Simulation summary

ThAsSe in No. 129 by r2SCAN => E above hull 13 meV atom⁻¹, E_coh per atom 5.42 eV atom⁻¹, total density of states (TDOS) at EF 0.32 per eV per atom, γ_band 2.25 mJ/(mol K²), theoretical density 8.74 g/cm^3, formation energy per atom including spin-orbit coupling -1.634 eV atom⁻¹
silver chromium tin selenide (AgCr₄SnSe₈) in No. 216 by r2SCAN => E above hull 5 meV atom⁻¹, E_coh per atom 3.58 eV atom⁻¹, total density of states (TDOS) at EF 0.27 per eV per atom, γ_band 8.8 mJ/(mol K²), theoretical density 5.55 g/cm^3, formation energy per atom including spin-orbit coupling -0.694 eV atom⁻¹
intermetallic Mg₅Ag₅Ga₂ in No. 12 by r2SCAN => E above hull 44 meV atom⁻¹, E_coh per atom 2.52 eV atom⁻¹, total density of states (TDOS) at EF 0.27 per eV per atom, γ_band 7.6 mJ/(mol K²), theoretical density 6.17 g/cm^3
intermetallic Ba₂Au₂In₃ in No. 12 by r2SCAN => E above hull 90 meV atom⁻¹, E_coh per atom 3.19 eV atom⁻¹, total density of states (TDOS) at EF 0.57 per eV per atom, γ_band 9.38 mJ/(mol K²), theoretical density 8.30 g/cm^3, formation energy per atom including spin-orbit coupling -0.608 eV atom⁻¹